Calculated properties

| formula | symmetry | method | result |
|---|---|---|---|
| AgFeSb | P4/nmm | optB86b-vdW | DOS near E_F (about ±0.2 eV) 0.553 states/eV per atom; spin polarisation of the electronic states near the Fermi level -30.61 %; largest single-site spin moment (m_max) 2.495 μB |
| AgPF6 | R-3m | r2SCAN+rVV10 | V_zz(Ag) -0.64 ×10²¹ V/m²; asymmetry parameter of the electric field gradient at Ag 0.00; V_zz(P) -0.082 ×10²¹ V/m²; asymmetry parameter of the electric field gradient at P 0.01; V_zz(F) 19.2 ×10²¹ V/m²; asymmetry parameter of the electric field gradient at F 0.18 |
| LaMnGe3 | P63/mmc | r2SCAN | ρλ along the worst axis 27.2 ×10⁻¹⁶ Ω m²; transport spin polarization P_t 38 % |
| CaPtGa | Pnma | r2SCAN | compression modulus 92 GPa |